1. N-phase NaNbO3: r2SCAN+rVV10, at 0 K, by one route P_s 55.2 μC cm⁻² [experimental value: NaNbO3 (phase not stated): spontaneous polarisation = 12 μC/cm² (73 K)]